First-principles data

rock-salt CaSe (Fm-3m) by DFT-LDA -> atomic volume 24.3 Å^3/atom
C$_{4}$H$_{8}$BNaO$_{4}$ (C2/c) by r²SCAN+rVV10 (remark: without LO-TO splitting) -> highest phonon wavenumber at q = 0 (without LO–TO splitting) 3079 cm^-1
La$_{2}$Co$_{2}$Ni$_{15}$ intermetallic (R-3m) by r²SCAN -> DOS at the Fermi level 0.92 per eV per atom
A15 IrV$_{3}$ (Pm-3n), uniaxial [001] strain of +3%, laterally clamped by r²SCAN (remark: without LO-TO splitting) -> highest phonon wavenumber at q = 0 (without LO–TO splitting) 333 cm^-1